First-principles data

r²SCAN gives LaPt2P2 [I4/mmm, No. 139] a reflectance (450 nm) of 45 %, a reflectance (550 nm) of 46 %, a reflectance (633 nm) of 47 % and a reflectance (650 nm) of 47 %.

r²SCAN predicts that CaPt3Ge [P4mm, No. 99] has a reflectance (450 nm) of 58 %, a reflectance (550 nm) of 58 %, a reflectance (633 nm) of 65 % and a reflectance (650 nm) of 66 %.

r²SCAN predicts that CaPd2Bi [Fm-3m, No. 225] has a reflectance (450 nm) of 52 %, a reflectance (550 nm) of 61 %, a reflectance (633 nm) of 51 % and a reflectance (650 nm) of 47 %.

r²SCAN gives ZrNiAl-type ScRuSi a reflectance (450 nm) of 49 %, a reflectance (550 nm) of 48 %, a reflectance (633 nm) of 57 % and a reflectance (650 nm) of 58 %.

r²SCAN gives cubic SrSi2 a reflectance (450 nm) of 51 %, a reflectance (550 nm) of 50 %, a reflectance (633 nm) of 52 % and a reflectance (650 nm) of 51 %.

r²SCAN predicts that CaNi5Si3 [Cmcm, No. 63] has a reflectance (450 nm) of 51 %, a reflectance (550 nm) of 56 %, a reflectance (633 nm) of 60 % and a reflectance (650 nm) of 59 %.

r²SCAN predicts that Ag2MgInS4 [I-4, No. 82] has a reflectance (450 nm) of 16 %, a reflectance (550 nm) of 12 %, a reflectance (633 nm) of 11 % and a reflectance (650 nm) of 10 %.

r²SCAN predicts that NdPdSb2 [P4/nmm, No. 129] has a reflectance (450 nm) of 46 %, a reflectance (550 nm) of 42 %, a reflectance (633 nm) of 53 % and a reflectance (650 nm) of 56 %.

r²SCAN gives MgPd3Zn2 [P4/mmm, No. 123] a reflectance (450 nm) of 51 %, a reflectance (550 nm) of 57 %, a reflectance (633 nm) of 63 % and a reflectance (650 nm) of 65 %.

r²SCAN predicts that Ni3Zn2Ga2 [R-3m, No. 166] has a reflectance (450 nm) of 37 %, a reflectance (550 nm) of 57 %, a reflectance (633 nm) of 66 % and a reflectance (650 nm) of 68 %.

r²SCAN gives La4CuAu3 [Pmm2, No. 25] a reflectance (450 nm) of 41 %, a reflectance (550 nm) of 60 %, a reflectance (633 nm) of 65 % and a reflectance (650 nm) of 65 %.

r²SCAN gives SrAgAs [P-62m, No. 189] a reflectance (450 nm) of 46 %, a reflectance (550 nm) of 38 %, a reflectance (633 nm) of 35 % and a reflectance (650 nm) of 35 %.